Calculated properties

With HSE06 under pressure (with r²SCAN's cells and pressures), we obtain for Cs2AgF5 in C2/m, no. 12 a dE_g/d(ln V) (HSE06) of -1.61 eV and a derivative of the minimum direct HSE06 bandgap with respect to ln V of -1.70 eV.